Computed values

Calculations on CuTi₈C₃N₄ in P4₃32 with r²SCAN yield a magnetic moment per formula unit of 0.00 μB.

Calculations on GdCo9Cd2 in R-3m with PBE+U (remark: another spin order may be lower) yield a magnetic moment per formula unit of 6.19 μB.

With r²SCAN, we obtain for antiperovskite Mn3AgN in Pm-3m a magnetic moment per formula unit of 10.84 μB.

With r²SCAN, we obtain for IrVTi₂ in Fm-3m a magnetic moment per formula unit of 1.89 μB.

Calculations on ZnIrBa₂O₆ in Fm-3m with r²SCAN (remark: other calculations of this phase find no net moment) yield a magnetic moment per formula unit of 3.0 μB.

With r2SCAN+rVV10, we obtain for Np₂CsCl₆ in C2/m a magnetic moment per formula unit of 9.0 μB.

With r²SCAN, we obtain for HfSc₅N₅ in Cm a magnetic moment per formula unit of 0.00 μB.

With r²SCAN, we obtain for Co2Al2Si3 in P-1 a magnetic moment per formula unit of 0.00 μB.